Simulation summary

| Formula | Space group | Case | Functional | Linear specific heat coefficient γ [mJ/(mol K²)] |
|---|---|---|---|---|
| N2 Pd1 V1 | I-42d, #122 | - | PBEsol+DMFT | 9.788 |
| RhPd4 | C2/m | - | PBEsol+DMFT | 23.790 |
| Re2CoSn3 | Cmmm | on the lattice of Mn2CoSn3 | PBEsol+DMFT | 21.516 |
| Ti5Si | R32 | at 5 GPa | PBEsol+DMFT | 13.878 |